DFT results

Within HSE06+D3, Ag2HgSnS4 (space group Pmn21) is found to have a total magnetic moment of 0.00 μB/formula unit.
KBS2 (space group R-3c) was studied in DFT (r2SCAN), where its total magnetic moment equals 0.00 μB/formula unit.
monoclinic GeIr₂O₅ (space group P2₁/c) was studied in DFT (r2SCAN), where its total magnetic moment equals 0.00 μB/formula unit.
Within r²SCAN+rVV10, Sr4Hf3O10 (space group I4/mmm) is found to have a total magnetic moment of 0.00 μB/formula unit.
hexagonal GaBO₃ (gallium orthoborate) (space group P6₃22) was studied in hybrid DFT (HSE06), where its total magnetic moment equals 0.00 μB/formula unit.
Within r²SCAN+rVV10, monoclinic GaSe (gallium(II) selenide) (space group C2/m) is found to have a total magnetic moment of 0.00 μB/formula unit.
Within HSE06+D3, GeSe2 (space group P-3m1) is found to have a total magnetic moment of 0.00 μB/formula unit.
Ge3As2Se3 (space group R3m) was studied in r²SCAN+rVV10, where its total magnetic moment equals 0.00 μB/formula unit.